First-principles data

InGa3Sb3As [Cm] was studied in GGA-PBEsol, where its unit cell volume equals 455.9 Å³ and its number of formula units Z equals 2. Within r2SCAN+U, Rb₂SrPuBr₆ (rubidium strontium plutonium bromide) [P2₁/c] is found to have a unit cell volume (Z = 2) of 772.6 Å³. Within PET-OMAD-S (machine-learned potential), La4AsPTe2 [Pmm2] is found to have a unit cell volume (8 atoms) of 242.8 Å³. Ca₂Rh₃In intermetallic [R3̄m] was studied in HSE, where its unit cell volume (hexagonal axes, Z = 3) equals 344.7 Å³.